Computed values

formula & space group & case & theory & remark & result \\
\hline
Hf$_{3}$NbIn$_{2}$ & Cmmm & - & r2SCAN & - & Hf 5d PDOS at E$_{F}$ (states/eV/Hf atom) 0.83; Nb 4d PDOS at E$_{F}$ (states/eV/Nb atom) 0.91; In 5s PDOS at E$_{F}$ (states/eV/In atom) 0.012; In 5p PDOS at E$_{F}$ (states/eV/In atom) 0.26 \\
6H SiC(10$\bar{1}$0)/cubic PbS(100) junction & - & - & r²SCAN+rVV10 & - & closest atomic contact across the interface 1.83 angstrom \\
Cu11V6O26 & P-1 & - & r²SCAN+U & - & wavenumber of the softest optical phonon 54 cm-1 \\
CsUS$_{3}$ & Pm$\bar{3}$m & - & r²SCAN+rVV10 & - & electron effective mass m$_{n}$* (density of states) 6.6 mₑ; effective density of states for electrons at T = 300 K 4.2e+20 per cm³; energy separation to the next conduction band of the same spin 0.00 eV; m$_{h}$* 0.62 mₑ; density of states effective mass of holes 3.0 mₑ; VB effective density of states at 300 K 1.3e+20 per cm³ \\
diamond cubic Si & Fd$\bar{3}$m & Cr in an interstitial position paired with a C substitutional & HSE06 & - & E$_{bind}$ (C$_{Si}$ (q = 0) + Cr$_{i}$ (q = +1) ⇌ (C$_{Si}$-Cr$_{i}$) (q = +1), isolated defects minus complex) -0.21 eV; E$_{bind}$ (C$_{Si}$ (q = 0) + Cr$_{i}$ (q = 0) ⇌ (C$_{Si}$-Cr$_{i}$) (q = 0), isolated defects minus complex) 0.32 eV \\
NaW$_{2}$O$_{5}$(AsO$_{4}$) & P2$_{1}$2$_{1}$2$_{1}$ & - & r²SCAN shifted to the HSE06 gap & - & refractive index in the long-wavelength limit 2.01; ε$_{∞}$ 4.04; RI at 589 nm 2.08; optical birefringence (λ → ∞) 0.068; 589 nm birefringence 0.087; V$_{d}$ 20 \\
Co2AlB2 & P4/mbm & - & r2SCAN & - & maximum ρλ over the transport axes 22.3 ×10⁻¹⁶ Ω m² \\
TlCu(SeO4)(OH) & P21/m & - & r²SCAN+rVV10 & - & formation energy relative to the convex hull 0.0 meV/atom; E$_{coh}$ per atom 3.76 eV/atom; calculated density 5.96 g/cm³; heat of formation with spin-orbit effects included -0.873 eV/atom \\
LaPt$_{3}$Si & I4mm & - & r2SCAN & - & elastic stiffness constant C$_{11}$ 223 GPa; elastic stiffness constant C$_{12}$ 124 GPa; elastic stiffness constant C$_{13}$ 132 GPa; elastic stiffness constant C$_{33}$ 244 GPa; elastic stiffness constant C$_{44}$ 62.4 GPa; elastic stiffness constant C$_{66}$ 59.7 GPa \\
Cu4AlGa2BS8 & C2 & -1.5% biaxial strain in the (001) plane & WC & - & calculated energy band gap 1.43 eV \\
CsTiSeS$_{2}$ & P$\bar{1}$ & - & r²SCAN+rVV10 & - & formation energy relative to the convex hull 4 meV/atom; E$_{coh}$ per atom 4.35 eV/atom; calculated density 3.62 g/cm³ \\
(001) SnGe$_{2}$ surface & I4$_{1}$/amd & H-terminated 9.0 Å slab & LDA & - & excess energy per unit surface area vs. the bulk and free H$_{2}$ molecules 0.192 J/m² \\
V$_{2}$MoRu & P4/mmm & - & r2SCAN & - & shear modulus of elasticity 120 GPa; Young's modulus E 312 GPa; negative ratio of transverse to axial strain 0.30; calculated density 9.01 g/cm³; modulus of hydrostatic compression 258 GPa; universal anisotropy 0.38 \\
Ti$_{7}$V$_{6}$N$_{12}$ & R$\bar{3}$ & double counting: following, bands: pbesol, kelvin: 600 & PBEsol+DMFT at 600 K, paramagnetic & - & gap in the paramagnetic DMFT spectral function 0.0 eV; DMFT mass renormalization 1.50; Sommerfeld parameter γ per f.u. in dynamical mean-field theory (DMFT) 27.5 mJ/(mol K²); largest long-lived local moment of the paramagnet along a single axis from dynamical mean-field theory 0.37 Bohr magnetons; maximum instantaneous local moment along a single axis (DMFT) 1.85 Bohr magnetons \\
ZnMnGa$_{4}$Se$_{8}$ & C2 & - & r²SCAN+rVV10 & - & average on-site force constant of Zn 95 N/m; average on-site force constant of Mn 110 N/m; average on-site force constant of Ga 158 N/m; average on-site force constant of Se 134 N/m \\
dolomite-type BaTi(BO3)2 & R-3 & holes & r²SCAN+SOC & - & largest ratio of power factor to scattering time at 300 K 9.4 ×10¹⁰ W/(m K² s); largest ratio of power factor to scattering time at 600 K 20 ×10¹⁰ W/(m K² s); largest ratio of power factor to scattering time at 900 K 30 ×10¹⁰ W/(m K² s) \\
Hf3ZrRh4 & R-3m & - & r2SCAN & - & optical dielectric constant (real part, 633 nm) -7.0; absorptive part ε$_{2}$ of the complex permittivity for 633 nm light 15 \\
BaCa$_{2}$MoO$_{6}$ & R$\bar{3}$ & - & r²SCAN shifted to the HSE06 gap & - & direct-transition absorption onset at α = 1 × 10⁴ cm⁻¹ 4.14 eV; calculated E$_{onset}$ − E$_{g}$ 0.14 eV; direct-transition absorption onset at α = 10 × 10⁴ cm⁻¹ 4.34 eV; absorption coefficient at 589 nm from direct transitions 0.00 per μm; photovoltaic efficiency limit of a 0.5 μm film from direct optical transitions 0.0 % \\
V$_{2}$Cu$_{3}$Ga$_{8}$ & I$\bar{4}$3d & - & r2SCAN & metallic, and in good metals electrons carry most of the heat & B/G 1.68; longitudinal wave speed c$_{L}$ 5.30 km/s; sound velocity v$_{T}$ (shear mode) 3.05 km/s; mean sound speed 3.39 km/s; Debye temperature 406 K; κ$_{ph}$,min 1.0 W m-1 K-1 \\
β-SnSe & - & conduction electrons & HSE06+SOC & - & thermoelectric power at 900 K and a carrier density of 1e+18 cm⁻³ -75 uV/K; thermoelectric power at 900 K and a carrier density of 1e+19 cm⁻³ -308 uV/K; thermoelectric power at 900 K and a carrier density of 1e+20 cm⁻³ -174 uV/K \\
InSb$_{2}$S$_{4}$F & C2/m & - & r²SCAN+rVV10 & - & formation energy relative to the convex hull 52 meV/atom; E$_{coh}$ per atom 3.47 eV/atom; calculated density 4.61 g/cm³; heat of formation with spin-orbit effects included -0.779 eV/atom \\
CsBe$_{4}$(BO$_{3}$)$_{3}$ & Pnma & - & r2SCAN & - & r²SCAN bandgap excluding SOC 6.07 eV \\
YPd$_{2}$In$_{2}$ & P2$_{1}$/m & - & r2SCAN & - & elastic stiffness constant C$_{44}$ 40.7 GPa; elastic stiffness constant C$_{55}$ 26.3 GPa; elastic stiffness constant C$_{66}$ 32.7 GPa; elastic stiffness constant C$_{15}$ 7.8 GPa; elastic stiffness constant C$_{25}$ 4.6 GPa; elastic stiffness constant C$_{35}$ -1.8 GPa \\
Hf$_{2}$Be$_{3}$ & Cmcm & - & r2SCAN & the magnetic order is undecided & total magnetic moment per atom 0.09 Bohr magnetons per atom \\
Ag$_{2}$P$_{2}$O$_{7}$ & C2/m & - & MACE-MPA-0 (machine-learned potential) & without LO-TO splitting & highest phonon wavenumber at q = 0 (without LO–TO splitting) 987 cm-1 \\
C$_{3}$H$_{4}$N$_{4}$O$_{2}$ & P2$_{1}$/c & - & r²SCAN+rVV10 shifted to the HSE06 gap & - & refractive index n$_{b}$ at 589 nm 1.54; RI at 589 nm (almost normal to the bc plane) 1.69; refractive index at 589 nm at 4° to the c axis 1.74 \\
BaNd$_{2}$Mn$_{2}$O$_{7}$ & I4/mmm & - & r²SCAN+U & - & spin polarization P of the electric current 100 % \\
Zr2CoRh & P4/mmm & - & GAM & - & lowest optical-branch frequency at the BZ center (negative for an imaginary mode) 119.3 cm-1 \\
TaC on 4H-SiC(000-1) & - & - & r2SCAN & - & interfacial energy 1.85 J/m² \\
LuTa$_{3}$O$_{9}$ & P2$_{1}$/m & - & r2SCAN & - & oxygen 2p occupation number per atom 4.9; VBM-referenced center of mass of the occupied O 2p partial DOS -2.24 eV \\
V$_{8}$Ga & I4/mmm & - & r2SCAN & - & calculated density 6.50 g/cm³; signed distance to the hull of all other phases (positive above) 34 meV/atom; E$_{coh}$ per atom 4.56 eV/atom; total density of states (TDOS) at E$_{F}$ 0.98 per eV per atom \\
Sn$_{2}$S$_{2}$SeTe & Pm & - & LDA & - & density of states within about 0.4 eV of the Fermi energy 0.191 states/eV per atom \\